Calculated properties

r²SCAN predicts that TiMoB4 (space group Immm) has a formation energy of -0.74 eV/atom. r²SCAN+D3 gives rhombohedral AgAsSe2 (space group R-3m, #166) a formation energy of -0.10 eV/atom. In the lab, AgAsSe2 (phase not stated) shows a formation enthalpy of -54.4 kJ/mol (298 K, EMF). r²SCAN+SOC gives tetragonal AuZn2Ga (space group P4/mmm, #123) a formation energy of -0.10 eV/atom. PBEsol gives Sn3GeC4 (space group P-43m) a formation energy of 0.69 eV/atom. r²SCAN+U predicts that monoclinic K2CuPt2O6 (space group C2/m, #12) has a formation energy of -1.12 eV/atom. r²SCAN+U gives monoclinic Ni3(P2O7)2 (space group P2_1/c, #14) a formation energy of -1.96 eV/atom. r²SCAN predicts that trigonal lithium aluminum ditelluride (space group P-3m1, #164) has a formation energy of -0.74 eV/atom. r²SCAN gives trigonal Co6ZnGa5 (space group P-3m1, #164) a formation energy of -0.16 eV/atom. HSE06+D3 predicts that trigonal Bi2Sn2S5 (space group P-3m1, #164) has a formation energy of -0.41 eV/atom. r²SCAN+rVV10 gives monoclinic SbAsS3 (space group P2_1/c, #14) a formation energy of -0.23 eV/atom. LDA gives cubic LiHfIrPb (space group F-43m, #216) a formation energy of -0.53 eV/atom. r²SCAN gives In5Ga2As3Sb4 (space group R3m) a formation energy of -0.26 eV/atom. r²SCAN predicts that ZnTeSe2 (space group I-43m) has a formation energy of -0.32 eV/atom. LDA predicts that monoclinic InHOSe (space group P2_1/m, #11) (remark: doubtful: it includes the strain energy of another functional's geometry) has a formation energy of -1.09 eV/atom. PBEsol predicts that monoclinic CsPdBr3 (space group C2/m, #12) has a formation energy of -1.06 eV/atom. r²SCAN predicts that cubic BaPtP (space group P2_13, #198) has a formation energy of -1.26 eV/atom.